Simulation summary

Within r²SCAN, AlScMnS4 (Imma, #74) is found to have a frequency of the highest phonon mode of 463 1/cm, a highest zone-centre LO frequency of 459 1/cm, an average phonon frequency of 231 1/cm, a TD derived from the average phonon frequency of 443 K, a maximum phonon gap of 30 1/cm and a zero-point energy of 42.9 meV/atom.
In4Ba3O9 (R3, #146) was studied in MACE-MPA-0+D3(BJ) (machine-learned potential) (remark: without LO-TO splitting), where its highest optical phonon frequency at Γ equals 626 1/cm.
Within r2SCAN+rVV10, I4/mmm SrGa4(112) on R-3m CuCrO2(1-102) is found to have a minimum distance across the interface d_min of 2.39 Å and an interface dipole Δ of -0.54 eV.
Within r²SCAN, Cd16ReSi15N32 (P1) is found to have a volume of 12 Å^3/atom.
Within HSE06 + SOC, n-type carriers in GaPtNb (F-43m, #216) is found to have a thermoelectric power at 900 K and a carrier density of 1e+18 cm⁻³ of -517 μV K⁻¹, a thermoelectric power at 900 K and a carrier density of 1e+19 cm⁻³ of -386 μV K⁻¹, a thermoelectric power at 900 K and a carrier density of 1e+20 cm⁻³ of -205 μV K⁻¹ and a thermoelectric power at 900 K and a carrier density of 1e+21 cm⁻³ of -99 μV K⁻¹.
RhSr2O5 (Pnma, #62) was studied in HSE06, where its theoretical bandgap energy equals 1.6 eV.
K2Zn2Te2S (C2/m) was studied in r2SCAN + SOC, where its valence-band spin-orbit splitting ΔSO equals 0.58 eV, its valence-band spin splitting Δv equals 0.00 meV, its spin-splitting coefficient αVB equals 0.00 eV Å, its conduction-band spin splitting equals 0.00 meV and its k-linear conduction-band spin-splitting coefficient equals 0.00 eV Å.
AlZr4GeC2 (P-6m2, #187) was studied in r²SCAN, where its imaginary dielectric function ε2 (interband only) at 3 eV equals 13 and its imaginary dielectric function ε2 (interband only) at 5 eV equals 9.3.
Within r²SCAN, BaCa2Zn2CdIn (R3m) (1 + 1 superlattice) is found to have a N(E) within ~0.4 eV of EF of 0.609 states/eV per atom.
Sn2Au5Sb2 (C2/m, #12) was studied in r2SCAN+rVV10, where its theoretical bandgap energy equals 0.0 eV.
A vacant oxygen site in WCu2O4 (P-1, #2) (Wyckoff site 2i, x = 0.49, y = 0.45, z = 0.66) was studied in r2SCAN with HSE06 band edges (remark: further charges may be stable), where its number of unpaired electrons per defect of charge +1 equals 1 and its number of unpaired electrons per defect of charge 0 equals 0.00.
CdCu2GeS2Te2 (Fmm2, #42) was studied in PET-OMat-S (machine-learned potential), where its ΘD (elastic) equals 229.8 K.